| formula | space group | theory | electron mass m* in the basal (ab) plane [mₑ] | effective electron mass in the c direction [mₑ] |
|---|---|---|---|---|
| trigonal SrMnTeO6 | P312 | r2SCAN+U | 7.7 | 9.0 |